Task: estimate the r2SCAN result for Ag<sub>3</sub>Sb [Pmmn].
Answer: volume of the conventional unit cell (Z = 2) 155.7 Å³